DFT results

With r2SCAN meta-GGA, we obtain for SrCoHf₂N₄ (space group Cmcm) a formation enthalpy of -1.38 eV/atom.

Calculations on CsSb₂F₁₁ (space group P2₁/c) with r2SCAN meta-GGA yield a formation enthalpy of -2.64 eV/atom.